DFT results

r2SCAN run on Nb3Sb (Pm-3n), (100) surface, ending in half a plane of Nb over Nb2Sb finished: WF = 3.76 eV